## In2S3 [R-3c], temperature: 300
Boltzmann equation in PET-MAD, on a structure that the potential relaxed and DFT didn't results
mean lattice thermal conductivity at 300 K by the Boltzmann equation in a learned potential: 3.52 W/(m K)
lattice thermal conductivity in its best direction at 300 K by the Boltzmann equation in a learned potential: 4.41 W/(m K)
lattice thermal conductivity in its worst direction at 300 K by the Boltzmann equation in a learned potential: 3.07 W/(m K)
ratio of the best direction's lattice thermal conductivity to the worst's at 300 K by the Boltzmann equation in a learned potential: 1.43
mean lattice thermal conductivity with one isotope of each element at 300 K by the Boltzmann equation in a learned potential: 3.52 W/(m K)
mean width of the phonons, as a share of their frequency, at 300 K by the Boltzmann equation in a learned potential: 3.10 %

## half-Heusler TiPtGe [F-43m], temperature: 300
Boltzmann equation in PET-MAD, on a structure that the potential relaxed and DFT didn't results
mean lattice thermal conductivity at 300 K by the Boltzmann equation in a learned potential: 25.35 W/(m K)
lattice thermal conductivity in its best direction at 300 K by the Boltzmann equation in a learned potential: 25.35 W/(m K)
lattice thermal conductivity in its worst direction at 300 K by the Boltzmann equation in a learned potential: 25.35 W/(m K)
ratio of the best direction's lattice thermal conductivity to the worst's at 300 K by the Boltzmann equation in a learned potential: 1.00
mean lattice thermal conductivity with one isotope of each element at 300 K by the Boltzmann equation in a learned potential: 26.11 W/(m K)
mean width of the phonons, as a share of their frequency, at 300 K by the Boltzmann equation in a learned potential: 0.45 %

## In3ZnLa6Ag3Se16 [R3c, rhombohedral], temperature: 300
Boltzmann equation in PET-MAD, on a structure that the potential relaxed and DFT didn't results
mean lattice thermal conductivity at 300 K by the Boltzmann equation in a learned potential: 0.42 W/(m K)
lattice thermal conductivity in its best direction at 300 K by the Boltzmann equation in a learned potential: 0.44 W/(m K)
lattice thermal conductivity in its worst direction at 300 K by the Boltzmann equation in a learned potential: 0.41 W/(m K)
ratio of the best direction's lattice thermal conductivity to the worst's at 300 K by the Boltzmann equation in a learned potential: 1.06
mean lattice thermal conductivity with one isotope of each element at 300 K by the Boltzmann equation in a learned potential: 0.42 W/(m K)
mean width of the phonons, as a share of their frequency, at 300 K by the Boltzmann equation in a learned potential: 6.46 %

## NpAgCsS3 [Cmcm, orthorhombic], temperature: 300
Boltzmann equation in PET-OMat, on a structure that the potential relaxed and DFT didn't results
remark: without scattering by spins
mean lattice thermal conductivity at 300 K by the Boltzmann equation in a learned potential: 1.60 W/(m K)
lattice thermal conductivity in its best direction at 300 K by the Boltzmann equation in a learned potential: 2.57 W/(m K)
lattice thermal conductivity in its worst direction at 300 K by the Boltzmann equation in a learned potential: 0.47 W/(m K)
ratio of the best direction's lattice thermal conductivity to the worst's at 300 K by the Boltzmann equation in a learned potential: 5.49
mean lattice thermal conductivity with one isotope of each element at 300 K by the Boltzmann equation in a learned potential: 1.61 W/(m K)
lattice thermal conductivity along a at 300 K by the Boltzmann equation in a learned potential: 2.57 W/(m K)